Pb6S5 (space group C2/m) | r2SCAN | conventional cell volume 611.7 Å³ | number of atoms in the cell 22
Ca3GeSe2S2 (space group Cc) | r2SCAN+rVV10 | conventional cell volume (32 atoms) 775.4 Å³
cubic Pd$_{3}$In (space group Pm$\bar{3}$m) | r2SCAN | conventional cell volume 63.97 Å³ | number of atoms in the cell 4
Fe3Co3Pd2 (space group Fmmm) | SevenNet-l3i5 (machine-learned potential) | conventional cell volume (Z = 4) 397.2 Å³